Compound & Symmetry & Method & Remark & Result \\
\hline
K2OsBr6 & C2/m & DFT-PBEsol & - & volume of the conventional unit cell (Z = 2) 531.9 Å³ \\
Li$_3$Mg & P6$_3$/mmc, no. 194 & PBE+D3(BJ) & - & volume of the conventional unit cell (8 atoms) 148.7 Å³ \\
LaCoSi2 & Cmcm & DFT-r2SCAN & - & volume of the conventional unit cell 287.5 Å³; number of atoms in the cell 16 \\
AlSe & C2/m, no. 12 & rev-vdW-DF2 & - & volume of the conventional unit cell (8 atoms) 206.0 Å³; volume per atom 25.75 Å³ \\
VCl2 & Fd-3m & r2SCAN+U & - & volume of the conventional unit cell (Z = 16) 1080 Å³ \\
TiZrGe$_2$O$_8$ & Immm, no. 71 & DFT-r2SCAN & - & volume of the conventional unit cell 252.2 Å³; number of formula units Z 2 \\
Ti2B3 & Cmcm & DFT-r2SCAN & - & volume of the conventional unit cell (20 atoms) 186.6 Å³ \\
Be$_4$RhLi & F-43m, no. 216 & DFT-PBE & - & volume of the conventional unit cell 226.3 Å³; number of formula units Z 4 \\
Re$_5$Si$_3$ & I4/mcm, no. 140 & DFT-r2SCAN & - & volume of the conventional unit cell 432.3 Å³; number of atoms in the cell 32; volume per atom 13.51 Å³ \\
Pb$_2$AsVO$_6$ & Pmm2, no. 25 & DFT-PBEsol & - & volume of the conventional unit cell (10 atoms) 136.9 Å³ \\
Zn$_2$BeS$_3$ & Imm2, no. 44 & DFT-PBEsol & - & volume of the conventional unit cell 208.9 Å³; number of formula units Z 2 \\
Ag3In3AuSb & Pmm2 & PET-OMAD-S (machine-learned potential) & - & volume of the conventional unit cell 167.8 Å³; number of atoms in the cell 8; volume per atom 20.98 Å³ \\
Co$_2$Mo & Fd-3m, no. 227 & DFT-PBEsol & doubtful & volume of the conventional unit cell 278.3 Å³; number of atoms in the cell 24 \\
Sn$_4$Ag$_4$Nd$_3$ & Immm, no. 71 & DFT-r2SCAN & - & volume of the conventional unit cell 535.0 Å³; number of formula units Z 2; volume per atom 24.32 Å³ \\
Al$_2$ZnMo & I-4m2, no. 119 & HISS & - & volume of the conventional unit cell (8 atoms) 114.9 Å³ \\
LuY4In3 & Cmcm & DFT-r2SCAN & - & volume of the conventional unit cell (Z = 4) 927.0 Å³ \\